Calculated properties

formula  symmetry  case  method  result
YAgOTe  #129  electrons as charge carriers  HSE06 with spin–orbit coupling  maximum S²σ/τ at room temperature for abs(S) ≥ 100 μV/K 23 ×10¹⁰ W/(m K² s)
Li2O2  C2/m  holes  r2SCAN with spin–orbit coupling  maximum S²σ/τ at room temperature 13 ×10¹⁰ W/(m K² s); maximum S²σ/τ at 600 K 43 ×10¹⁰ W/(m K² s); maximum S²σ/τ at 900 K 64 ×10¹⁰ W/(m K² s)
Zn8TeSe7  #216  hole transport  r2SCAN with spin–orbit coupling  maximum S²σ/τ at room temperature 6.2 ×10¹⁰ W/(m K² s); maximum S²σ/τ at 600 K 19 ×10¹⁰ W/(m K² s); maximum S²σ/τ at 900 K 32 ×10¹⁰ W/(m K² s)
Ba2SrO3  Immm  electrons  HSE06 with spin–orbit coupling  maximum S²σ/τ at room temperature 9.7 ×10¹⁰ W/(m K² s); maximum S²σ/τ at 600 K 28 ×10¹⁰ W/(m K² s); maximum S²σ/τ at 900 K 50 ×10¹⁰ W/(m K² s)